| Formula | Space group | Functional | Result |
|---|---|---|---|
| monoclinic ScIn2GaAl2N6 | Cm | r2SCAN | unit-cell volume 308.5 Å³; number of atoms in the cell 24 |
| Fe3OsO7 | P-1 | r²SCAN+U | unit cell volume (Z = 2) 233.2 Å³; volume per atom 10.60 Å³ |
| HfSnO4 | R-3m | PBEsol | unit-cell volume (hexagonal axes, 18 atoms) 194.4 Å³ |
| parascandolaite (potassium magnesium trifluoride) | - | PBE | volume of the conventional unit cell (Z = 1) 66.45 Å³ |
| orthorhombic WPdB | Cmcm | r2SCAN | unit cell volume (12 atoms) 142.2 Å³ |
| rhombohedral TaV2N3 | R32 | PET-OMAD-S (machine-learned potential) | unit cell volume (hexagonal axes) 165.7 Å³; number of atoms in the cell 18; volume per atom 9.204 Å³ |
| monoclinic Ba2NpMoO6 | C2/m | r²SCAN+U | unit cell volume 305.2 Å³; number of formula units Z 2 |
| CsCl-type YMg | - | RPBE | unit cell volume 56.96 Å³; number of formula units Z 1; volume per atom 28.48 Å³ |
| tetragonal TiRu | P4/mmm | SOGGA | unit cell volume (Z = 1) 28.06 Å³ |
| monoclinic CuHg2GaTe3S | Cm | HSE06 | unit cell volume (16 atoms) 462.0 Å³ |
| orthorhombic NaMgHBr2 | Pmmm | CHGNet 0.3.0 (machine-learned potential) | cell volume 111.7 Å³; number of formula units Z 1; volume per atom 22.34 Å³ |
| orthorhombic CaNb15N16 | Fmm2 | r2SCAN | unit cell volume 1380 Å³; number of atoms in the cell 128 |
| orthorhombic Tb3Ni4Cd2 | Amm2 | r2SCAN | unit cell volume (Z = 2) 333.7 Å³ |
| cubic CsRaSn4 | F-43m | r2SCAN | unit cell volume (Z = 4) 826.3 Å³; volume per atom 34.43 Å³ |
| Sc3AsO6 | P-3 | r²SCAN+D4 | cell volume (Z = 2) 257.8 Å³ |
| trigonal ordered Sn0.125Ge0.75Si0.125 | P3m1 | N12 | conventional cell volume 189.9 Å³; number of atoms in the cell 8; volume per atom 23.74 Å³ |
| 3C-silicon carbide | - | LDA | cell volume V (8 atoms) 82.08 Å³; volume per atom 10.26 Å³ |
| trigonal Ti39N41 | P-3m1 | r2SCAN | unit cell volume 758.4 Å³; number of formula units Z 1 |
| Co2CuAl3 | P4/mmm | r2SCAN | cell volume 71.40 Å³; number of formula units Z 1; volume per atom 11.90 Å³ |
| Na2CuSbS4 | I-42m | PET-MAD-S 1.6 (machine-learned potential) | volume of the conventional unit cell 390.4 Å³; number of formula units Z 2; volume per atom 24.40 Å³ |
| rhombohedral Cr3P3N8 | R-3m | PBE | unit-cell volume (hexagonal axes, 42 atoms) 363.7 Å³; volume per atom 8.660 Å³ |
| monoclinic ordered Ga0.5Al0.5IrTe4 | Cm | r²SCAN+D4 | conventional cell volume (24 atoms) 695.3 Å³ |
| NiAs-type magnesium telluride | - | LDA | unit-cell volume 102.2 Å³; number of formula units Z 2 |
| hexagonal Zr3Nb2GaAl3 | P63/mcm | PBEsol | conventional cell volume (18 atoms) 325.6 Å³ |